r2SCAN run on Ta2Ni5 [Ibam], (100) surface (remark: on (100), next to Ni and Ta) finished: adsorption energy ΔE_ads of CH4 dissociated into neighboring fragments, calculated with r2SCAN = -0.81 eV